Calculated properties

formula & symmetry & case & functional & remark & result \\
\hline
Ti$_{2}$Fe$_{2}$RhIrGa$_{2}$ & P$\bar{4}$m2 & - & DFT-r2SCAN & - & plasma frequency 0.38 eV; root-mean-square Fermi velocity 2.04 ×10⁵ m/s; bulk resistivity × electron mean free path 803 ×10⁻¹⁶ Ω m²; lowest free-carrier plasma energy 0.37 eV; highest plasma frequency ω$_{p}$ in any direction 0.38 eV; resistivity–mean free path product along the best axis 772 ×10⁻¹⁶ Ω m² \\
C$_{8}$H$_{13}$NO$_{3}$S & P2$_{1}$ & - & r2SCAN+rVV10 shifted to the HSE06 gap & - & refractive index at 589 nm for light polarized along b 1.63; index of refraction at 589 nm for light polarized 42° from the c-axis 1.63; refractive index at 589 nm for light polarized at 38° to a 1.64 \\
AgZrO(AsO$_{4}$) & C2/c & - & DFT-HSE06 & - & calculated smallest direct gap 3.85 eV; calculated band gap with SOC 3.80 eV \\
Ca$_{2}$NiPdNH & Pmmm & - & DFT-r2SCAN & the magnetic order is undecided & maximum on-site magnetic moment 0.47 μ_B; magnetization 0.07 T; magnitude of the spin polarisation of the Fermi-level density of states 37 %; lowest energy among non-FM spin configurations, referenced to FM 3.3 meV per magnetic atom \\
potassium silver manganese bromide KAgMnBr$_{6}$ & P312 & - & r2SCAN+U+rVV10 shifted to the HSE06 gap & - & n(0) 2.81; high-frequency dielectric constant 7.88; optical constant n at 589 nm 1.75; long-wavelength Δn 0.620; birefringence at 589 nm 0.409; direct absorption edge (α = 1 μm⁻¹) 0.72 eV \\
CsLaIr$_{4}$Ge$_{2}$Si$_{2}$ & P4mm & - & DFT-r2SCAN & - & cell volume per atom 21.6 Å3/atom \\
zirconium niobium oxide ZrNb$_{3}$O$_{6}$ & R$\bar{3}$ & at 300 K & DFT-r2SCAN & - & median mean free path of heat-carrying phonons 120 nm; median group velocity v$_{g}$ of the heat carriers 3.6 km/s; τ$_{median}$ of heat-conducting phonons 28 ps \\
Ga$_{2}$Al$_{2}$P$_{3}$Sb & Cm & - & DFT-PBEsol & - & lowest zone-center optical phonon frequency (negative if imaginary) 54.47 cm⁻¹ \\
Ca2Cu2Au & C2/m & - & DFT-r2SCAN & - & Ca 3d projected DOS at the Fermi level (states/eV per Ca atom) 0.41; Cu 3d projected DOS at the Fermi level (states/eV per Cu atom) 0.061; Au 5d projected DOS at the Fermi level (states/eV per Au atom) 0.050 \\
yttrium bismuth antimonide Y$_{5}$BiSb$_{4}$ & Immm & - & r2SCAN+rVV10 & - & cell volume per atom 29.9 Å3/atom \\
CrRhAl5 & P4/mmm & - & DFT-r2SCAN & - & site-projected magnetic moment of Cr 3.19 μ_B; site-projected magnetic moment of Rh 0.07 μ_B \\
Zn2TeSe & I-42d & Se vacancy, in the growth that favours it most & r2SCAN+rVV10 with HSE06 band edges & further charges may be stable & formation energy (E$_{F}$ = E$_{g}$/2) 2.17 eV \\